DFT results

Within r2SCAN, FeAlSi [I4mm, no. 107] is found to have a W_ad on MgO(001) (r2SCAN) of 1.51 J/m2.